Computed values

LuY7Cr8Te8O48 [P-1] by r²SCAN+U => ρ 5.66 g cm⁻³, E_compound − E_competing phases -1 meV atom⁻¹
YBi₃O₆ [R-3, #148], temperature: 300 by PET-MAD, anharmonic (SCPH), on a structure that the potential relaxed and DFT didn't => static frequency of the softest supercell mode at 300 K from SCPH with an MLIP -55 cm^-1, lowest static phonon frequency among unit-cell-doubling modes at 300 K from SCPH using a machine-learning interatomic potential -55 cm^-1, static ω(Γ) of the lowest optical mode, if IR-active, at T = 300 K (SCPH, MLIP) 43 cm^-1, anharmonicity measure σ including zero-point motion at 300 K from SCPH with a machine-learned potential 0.35, lattice anharmonicity σ at 300 K (SCPH with a machine-learned force field, zero-point effects omitted) 0.35